DFT results

With the study of a defect in HSE06 (with r2SCAN's lattice and size correction), we obtain for hydrogen in an interstitial position (H_i) in zinc-blende boron arsenide a defect's donor level by HSE06, below the conduction-band bottom of 1.07 eV and a defect's deepest level by HSE06, from the nearer band edge of 0.76 eV. Calculations on Se on Bi's site in Al2BiAs (space group I-42d) with a hydrogen-like model (on r2SCAN's band mass) (remark: a hydrogen-like estimate) yield a defect's donor level by HSE06, below the conduction-band bottom of 0.01 eV and a defect's deepest level by HSE06, from the nearer band edge of 0.01 eV. Calculations on a silicon atom occupying a bismuth lattice site (Si_Bi) in skippenite (Bi2TeSe2) with the study of a defect in HSE06 (with r2SCAN+rVV10's lattice and size correction) yield a defect's donor level by HSE06, below the conduction-band bottom of 0.23 eV, a defect's acceptor level by HSE06, above the valence-band top of 0.93 eV and a defect's deepest level by HSE06, from the nearer band edge of 0.23 eV. With the study of a defect in HSE06 (with r2SCAN+rVV10's lattice and size correction), we obtain for a tellurium atom occupying a germanium lattice site (Te_Ge) in Cd2Ge2As3P (space group #5) a defect's donor level by HSE06, below the conduction-band bottom of 0.14 eV and a defect's deepest level by HSE06, from the nearer band edge of 0.35 eV. With a hydrogen-like model (on r2SCAN+rVV10's band mass), we obtain for yttrium in an interstitial position (Y_i) in scandium(III) telluride (Sc2Te3) (space group #70) (remark: a hydrogen-like estimate) a defect's donor level by HSE06, below the conduction-band bottom of 0.01 eV and a defect's deepest level by HSE06, from the nearer band edge of 0.09 eV. With the study of a defect in HSE06 (with r2SCAN+rVV10's lattice and size correction), we obtain for a niobium atom occupying a carbon lattice site (Nb_C) in fluoranil (C6O2F4) (space group #14) a defect's donor level by HSE06, below the conduction-band bottom of 1.59 eV, a defect's acceptor level by HSE06, above the valence-band top of 2.50 eV and a defect's deepest level by HSE06, from the nearer band edge of 1.23 eV. Calculations on chlorine in an interstitial position (Cl_i) in MgHg2Cd2Te5 (space group #119) with the study of a defect in HSE06 (with r2SCAN+rVV10's lattice and size correction) yield a defect's donor level by HSE06, below the conduction-band bottom of 0.56 eV, a defect's acceptor level by HSE06, above the valence-band top of 0.50 eV and a defect's deepest level by HSE06, from the nearer band edge of 0.50 eV.